Calculated properties

| crystal | symmetry | method | remark | ΔH_mix relative to Mg₂Zn₃SSe₄ (Cm) and Cd₂Zn₃SSe₄ (Cm) [meV atom⁻¹] |
|---|---|---|---|---|
| monoclinic ordered Mg₀.₂Cd₀.₂Zn₀.₆S₀.₂Se₀.₈ | Cm | DFT (LDA) | doubtful: it includes the strain energy of another functional's geometry | 5.734 |